r2SCAN gives La2Al3Th2Si3O5 (space group R-3m) a density of 6.01 g/cm³, an energy above competing phases of 64 meV/atom, a cohesive energy of 6.20 eV/atom and a states at Fermi level of 0.13 per eV per atom.
HSE06 with spin–orbit coupling gives InSbSe (space group Pm) a undoped Seebeck coefficient (900 K) of -227 μV/K.
r2SCAN predicts that ordered In0.75Al0.25As (space group P2/m) (on the lattice of In3AlSb4) (remark: doubtful: a control may not isolate what it is meant to, or may not be quite as described) has a density of states within about 0.2 eV of the Fermi level of 0.445 states/eV per atom.
r2SCAN gives LiUTiSe4 (space group Imma) a states at Fermi level with spin-orbit coupling of 0.39 per eV per atom.
r2SCAN+rVV10 gives KMgRhCl6 (space group P312) a quadrupole coupling size (Mg) of 1.45 MHz, a highest NQR line (Mg) of 0.436 MHz, a field gradient Vzz (Rh) of 0.68 ×10²¹ V/m², a field gradient's asymmetry (Rh) of 0.00, a field gradient Vzz (Cl) of 17.4 ×10²¹ V/m² and a field gradient's asymmetry (Cl) of 0.50.
G0W0@r2SCAN gives α-SnSe (space group Pnma) (start: r²SCAN) a least direct gap by G0W0 from r2SCAN of 1.55 eV and an excess of the least direct gap over the band gap by G0W0 from r2SCAN of 0.24 eV. Experiment gives SnSe (Pnma) a smallest direct gap of 1.3 eV.
r2SCAN+rVV10 gives Fd-3m LaMg2(110) on P4mm PbTiO3(210) a shortest distance across of 1.95 Å and an interface dipole of -0.484 eV.
r2SCAN with HSE06 band edges predicts that O-site Cl in Mg4Sb2O9 (space group P-3c1) (site 12g at 0.03 0.35 0.91) (remark: further charges may be stable) has a unpaired electrons (charge +1) of 0.00 and a unpaired electrons (charge 0) of 1.
PBEsol gives MgHgZn2O4 (space group P3m1) (remark: without LO-TO splitting) a highest zone-center phonon frequency of 575 cm-1.
r2SCAN predicts that a (10-13)-oriented surface of Ni2Si3 (space group P63/mmc) (top layer Ni, then NiSi) has a surface energy of 1.59 J/m2.
r2SCAN predicts that K2Pt(CN)4Br2 (space group P21/c) has a quadrupole coupling size (Br) of 515 MHz and a highest NQR line (Br) of 258 MHz.
the study of a defect in HSE06 (with r2SCAN+rVV10's lattice and size correction) predicts that Te vacancy in Sr5Bi2Te2 (space group R3) has a defect's donor level by HSE06, below the conduction-band bottom of 0.66 eV and a defect's deepest level by HSE06, from the nearer band edge of 0.66 eV.
HSE06 predicts that K2CdSn (space group Cmcm) has a calculated least direct gap of 0.60 eV, a calculated band gap with spin-orbit coupling of 0.30 eV and a calculated least direct gap with spin-orbit coupling of 0.61 eV.
r2SCAN+rVV10 gives δ-NbN(100)/trigonal CuScS2(11-20) (remark: this method failed a lab check: work of separation) a work of separation of 1.41 J/m².
HSE06 predicts that BaSnF4 (space group R-3m) has a calculated least direct gap of 5.12 eV, a calculated band gap with spin-orbit coupling of 4.85 eV and a calculated least direct gap with spin-orbit coupling of 5.08 eV.
PBEsol predicts that double perovskite Ca2MgTeO6 has a shear modulus of 77 GPa and a Young's modulus of 193 GPa.
r2SCAN+rVV10 predicts that SrBi2O4 (space group R-3m) has a mean Bader basin volume (Sr) of 16.8 Å³, a mean Bader basin volume (Bi) of 24.9 Å³ and a mean Bader basin volume (O) of 16.8 Å³.
r2SCAN+rVV10 predicts that a-Sb15Te56Se9S20 (remark: a learned potential made the glass; this method failed its lab check; its conductivities tend to be low) has a Allen-Feldman thermal conductivity (600 K) of 0.144 W/(m K).
r2SCAN+rVV10 gives R-3m YOF(0001) on I-42d CdSiAs2(110) a work of separation of 0.455 J/m², a shortest distance across of 1.67 Å and an interface dipole of -0.790 eV.
r2SCAN+rVV10 predicts that amorphous 43.8SiO2·37.9TiO2·18.3Nb2O5 (remark: a learned potential made the glass) has a Cahill-Pohl minimum thermal conductivity at 300 K of 0.92 W/(m K), a Cahill-Pohl minimum thermal conductivity at high temperature of 1.0 W/(m K), a longitudinal speed of sound of 4.88 km/s and a transverse speed of sound of 2.81 km/s.
r2SCAN gives KBa2AcO4 (space group P2/m) a volume of 20.3 Å³/atom.
r2SCAN gives Si at infinite dilution in MnCo2Ga4 (space group P4/mmm) (remark: it replaces Ga) a heat of solution at saturation of 0.75 eV and a change of volume of -3.8 Å³ per solute atom.
r2SCAN+rVV10 predicts that a (101)-oriented surface of Ag2CdGeTeSe3 (space group P1) has a surface energy of 0.42 J/m2.
r2SCAN+rVV10 gives hexagonal WC(11-20)/trigonal Pd3P2S8(0001) (remark: this method failed a lab check: work of separation) a work of separation of 1.53 J/m².
r2SCAN gives Ga4As2BiP (space group I-4) (-0.8% biaxial strain in the (110) plane) a volume of 23.8 Å³/atom.
r2SCAN predicts that MgAlF6 (space group Fm-3m) has a field gradient Vzz (Mg) of 0.00 ×10²¹ V/m², a field gradient Vzz (Al) of 0.00 ×10²¹ V/m², a field gradient Vzz (F) of 4.67 ×10²¹ V/m² and a field gradient's asymmetry (F) of 0.00.
r2SCAN gives a (11-21)-oriented surface of Ti3N (space group P6322) (top layer half a layer of N, then 2 Ti) a mean surface energy of 2.30 J/m² and a mean tensile surface stress averaged over directions of 1.3 N/m.
r2SCAN with HSE06 band edges gives the N self-interstitial in Ga7BN8 (space group Cm) (in the growth that favours it most) (remark: further charges may be stable) a formation energy with Fermi level at valence band top (charge +2) of 1.84 eV, a formation energy with Fermi level at valence band top (charge +1) of 2.85 eV, a formation energy with Fermi level at valence band top (charge 0) of 4.00 eV, a formation energy with Fermi level at valence band top (charge -1) of 6.45 eV and a formation energy with Fermi level at valence band top (charge -3) of 12.76 eV.
r2SCAN gives LiAc4PtO8 (space group Cmmm) an electrons per atom (filled shells, Pt 5d) of 7.9, a band centre from the valence band top (filled shells, Pt 5d) of -2.89 eV, an electrons per atom (filled shells, Ac 6d) of 1.1, a band centre from the valence band top (filled shells, Ac 6d) of -2.14 eV, an electrons per atom (filled shells, Ac 5f) of 0.4 and a band centre from the valence band top (filled shells, Ac 5f) of -1.56 eV.
r2SCAN gives a (111)-oriented surface of LiMgPtAl (space group F-43m) a surface energy of 1.01 J/m2.
r2SCAN and r2SCAN+rVV10 gives Mo2Se3S (space group P3m1) (remark: signs depend on the cell's orientation) an ions' part of the Pockels coefficient (r33) of 0.24 pm/V, an ions' part of the Pockels coefficient (r22) of 0.00 pm/V, an ions' part of the Pockels coefficient (r51) of 0.02 pm/V and an ions' part of the Pockels coefficient (r13) of 0.03 pm/V.
RPA+ on HSE06's orbitals predicts that F hopping between interstitial positions in ordered ferroelectric Hf0.5Zr0.5O2 (singly negative) (remark: this method missed its lab check) has a migration barrier (along [0 0 1]) of 0.83 eV.